Sc4CuIn3 (P4/mmm) by DFT-r2SCAN → L* value 75, a* -2, CIELAB b* (+ yellow, − blue) 0.00, CIE 1976 a,b chroma 2
RuPt5 (P4/mmm) by DFT-r2SCAN → L* value 90, a* 0.00, CIELAB b* (+ yellow, − blue) 4, CIE 1976 a,b chroma 4
orthorhombic CaCoSi3 (Cmmm, orthorhombic) by DFT-r2SCAN → L* value 67, a* 3, CIELAB b* (+ yellow, − blue) -7, CIE 1976 a,b chroma 8
YRh6In5 (Cmmm) by DFT-r2SCAN → L* value 75, a* 0.00, CIELAB b* (+ yellow, − blue) 1, CIE 1976 a,b chroma 1